Computed values

According to DFT-r2SCAN, Co<sub>2</sub>In<sub>2</sub>Ga intermetallic in Immm has a magnetic ordering (Curie) temperature of 230 K, a T<sub>ord</sub> (mean field) of 737 K, a Curie–Weiss θ of 737 K and a bandwidth of the spin-wave dispersion of 819 meV.

According to r²SCAN+U, CdSnVF<sub>6</sub> (cadmium tin vanadium fluoride) in P-31c has a magnetic ordering (Curie) temperature of 1.8 K, a T<sub>ord</sub> (mean field) of 2.2 K, a Curie–Weiss θ of 2.2 K, a bandwidth of the spin-wave dispersion of 0.54 meV, a spin wave stiffness parameter D<sub>sw</sub> of 2.6 meV Å² and an exchange constant A of 0.02 pJ/m.

According to DFT-r2SCAN, CaCu<sub>3</sub>V<sub>4</sub>O<sub>12</sub> (calcium copper vanadium oxide) in R-3 has a magnetic ordering (Curie) temperature of 334 K, a T<sub>ord</sub> (mean field) of 427 K, a Curie–Weiss θ of 426 K and a bandwidth of the spin-wave dispersion of 533 meV.

According to DFT-r2SCAN, Fe<sub>4</sub>Ti<sub>2</sub>O<sub>9</sub> (iron titanium oxide) in P-1 has a magnetic ordering (Curie) temperature of 385 K, a T<sub>ord</sub> (mean field) of 679 K, a Curie–Weiss θ of -179 K, a bandwidth of the spin-wave dispersion of 123 meV, a spin wave stiffness parameter D<sub>sw</sub> of 209 meV Å² and an exchange constant A of 4.3 pJ/m.

According to r²SCAN+U+rVV10, CuZn<sub>2</sub>Cl<sub>6</sub> (copper zinc chloride) in C2/c has a magnetic ordering (Curie) temperature of 1.7 K, a T<sub>ord</sub> (mean field) of 2.8 K, a Curie–Weiss θ of 2.8 K and a bandwidth of the spin-wave dispersion of 2.5 meV.

According to DFT-r2SCAN, CrPTe in P2<sub>1</sub>3 has a magnetic ordering (Curie) temperature of 530 K, a T<sub>ord</sub> (mean field) of 686 K, a Curie–Weiss θ of 686 K, a bandwidth of the spin-wave dispersion of 168 meV, a spin wave stiffness parameter D<sub>sw</sub> of 382 meV Å² and an exchange constant A of 7.5 pJ/m.

At the DFT-r2SCAN level, Sc6GaAs2 in P-62m shows a magnetic ordering (Curie) temperature of 690 K, a T<sub>ord</sub> (mean field) of 1010 K, a Curie–Weiss θ of 980 K and a bandwidth of the spin-wave dispersion of 1060 meV.

At the DFT-r2SCAN level, ScFeP (scandium iron phosphide) in Pnma shows a magnetic ordering (Curie) temperature of 1020 K, a T<sub>ord</sub> (mean field) of 1550 K, a Curie–Weiss θ of 1550 K and a bandwidth of the spin-wave dispersion of 588 meV.

According to DFT-r2SCAN, GaSe<sub>4</sub>Te<sub>4</sub>V<sub>4</sub> in F-43m has a magnetic ordering (Curie) temperature of 143 K, a T<sub>ord</sub> (mean field) of 689 K, a Curie–Weiss θ of 689 K, a bandwidth of the spin-wave dispersion of 386 meV, a spin wave stiffness parameter D<sub>sw</sub> of 179 meV Å² and an exchange constant A of 1.2 pJ/m.

According to r²SCAN+U+rVV10, GdCrI<sub>6</sub> (gadolinium chromium iodide) in C2 has a magnetic ordering (Curie) temperature of 11 K, a T<sub>ord</sub> (mean field) of 17 K, a Curie–Weiss θ of 7.7 K, a bandwidth of the spin-wave dispersion of 5.7 meV, a spin wave stiffness parameter D<sub>sw</sub> of 4.2 meV Å² and an exchange constant A of 0.05 pJ/m.

At the DFT-r2SCAN level, Pd<sub>5</sub>Pt<sub>4</sub>Ag intermetallic in P4/mmm shows a magnetic ordering (Curie) temperature of 149 K, a T<sub>ord</sub> (mean field) of 215 K, a Curie–Weiss θ of 207 K and a bandwidth of the spin-wave dispersion of 593 meV.

According to DFT-r2SCAN, CrSnIrO<sub>6</sub> (chromium tin iridium oxide) in P4<sub>2</sub>nm has a magnetic ordering (Curie) temperature of 339 K, a T<sub>ord</sub> (mean field) of 415 K, a Curie–Weiss θ of 415 K and a bandwidth of the spin-wave dispersion of 123 meV.